Simulation summary

formula & symmetry & system & functional & remark & result \\
\hline
HoVB$_{4}$ & P6/mmm & - & r2SCAN & - & r2SCAN electron-phonon resistivity at 300 K in the lowest-resistivity direction 8.99 uOhm cm; resistivity ratio of the least conductive to the most conductive direction at the r2SCAN level 2.46; ρ$_{ph}$(77 K) from Ziman's formula with r2SCAN 0.62 uOhm cm; temperature coefficient of resistivity (TCR) due to electron-phonon scattering at 300 K, calculated with r2SCAN 0.517 % per K; electron transport lifetime τ$_{tr}$ at 300 K (Drude model, r2SCAN) 26.5 fs; unscreened plasma frequency ω$_{p}$ from the r²SCAN functional 4.06 eV \\
La2Co & C2/m & - & r2SCAN+rVV10 & - & real part of the dielectric constant at a wavelength of 633 nm 0.23; imaginary permittivity ε″ at 633 nm 26 \\
Cr3Au5 & Cmmm & +3% biaxial strain in the (001) plane, other dimensions held & PBEsol & not the ground state & average nearest-neighbour interatomic distance 2.794 angstrom; shortest center-to-vertex distance in the Cr coordination polyhedron 2.710 angstrom; longest center-to-vertex distance in the Cr coordination polyhedron 3.170 angstrom \\
Y$_{2}$Se$_{3}$ & P-3m1 & +1.5% shear strain between [1-100] and [0001] & PBEsol & - & calculated E$_{gap}$ 1.0 eV \\
melilite-type Na$_{2}$LiBe$_{2}$F$_{7}$ & - & - & r2SCAN & - & piezoelectric stress coefficient e$_{33}$ maximized over crystal orientation 0.10 C/m2; magnitude of the hydrostatic piezoelectric coefficient d$_{h}$ 0.0 pC/N; largest electromechanical coupling k_t² 0.2 % \\
CdBeTe$_{2}$ & Pmc2$_{1}$ & - & r2SCAN and r2SCAN+rVV10 & - & highest linear electro-optical (Pockels) coefficient 3.33 pm/V; largest product of the cubed refractive index and the Pockels coefficient 66.5 pm/V; largest electro-optic n³r normalised to the permittivity along the field 6.74 pm/V \\
NiSi$_{2}$(110)/1L MoTe$_{2}$ contact & - & - & r2SCAN+rVV10 & - & unrelaxed interfacial cleavage energy 0.397 J m-2; height of the monolayer above the substrate surface 3.41 angstrom; WF of the contact 4.84 eV; change in vacuum level upon adsorption of the 2D material -0.332 eV \\
Ba$_{7}$SrSi$_{16}$ & Pm & - & r2SCAN & - & harmonic average of the effective mass of holes over crystal directions 0.478 m0; Γ-point frequency of the computational cell's topmost phonon branch 507.7 cm⁻¹; mixing energy relative to BaSi$_{2}$ and SrSi$_{2}$ in the Pnma structure -1.293 meV/atom \\
C$_{24}$H$_{16}$Cu$_{2}$FeI$_{4}$N$_{8}$ & P-1 & - & r2SCAN+rVV10 & - & second-order elastic constant C$_{11}$ 36.2 GPa; second-order elastic constant C$_{12}$ 15.3 GPa; second-order elastic constant C$_{13}$ 14.4 GPa; second-order elastic constant C$_{22}$ 36.6 GPa; second-order elastic constant C$_{23}$ 14.3 GPa; second-order elastic constant C$_{33}$ 40.8 GPa \\
scheelite DyVO$_{4}$ & - & - & r2SCAN & - & maximum polar LO phonon wavenumber 920 cm⁻¹ \\
YPd$_{4}$Au$_{2}$ & I4/mmm & - & r2SCAN & - & E$_{form}$ -0.5 eV per atom \\
K$_{2}$Se$_{5}$ & P2$_{1}$2$_{1}$2$_{1}$ & - & r2SCAN+rVV10 & - & mean Bader atomic volume of potassium 21.6 Å3; mean Bader atomic volume of selenium 32.0 Å3 \\
InAlVF$_{6}$ & P312 & - & r2SCAN+U shifted to the HSE06 gap & - & refractive index at 589 nm (E ⊥ c) 1.60; index of refraction along c at a wavelength of 589 nm 1.58 \\
CaLaMg4Pt2 & Amm2 & - & r2SCAN & - & real part of the dielectric constant at a wavelength of 633 nm -7.0; imaginary permittivity ε″ at 633 nm 15 \\
Cd(O2)Cl2 & C2/m & - & r2SCAN+rVV10 & - & in-plane electron mass 6.9 m0; electron DOS mass m$_{de}$ 9.9 m0; electron effective density of states (Nc) at 300 K 7.9e+20 cm^-3; energy separation to the next conduction band of the same spin 0.03 eV; hole effective mass m$_{p}$* 25 m0; in-plane hole mass 17 m0 \\
BaCrWO$_{6}$ & C2 & - & r2SCAN+U & - & main component V$_{zz}$ of the EFG tensor at Ba -5.81 ×10²¹ V/m²; EFG asymmetry parameter η at the Ba site 0.63; size of the Ba NMR quadrupolar coupling C$_{Q}$ 33.2 MHz; highest NQR transition frequency for Ba 17.6 MHz; main component V$_{zz}$ of the EFG tensor at Cr -7.81 ×10²¹ V/m²; EFG asymmetry parameter η at the Cr site 0.25 \\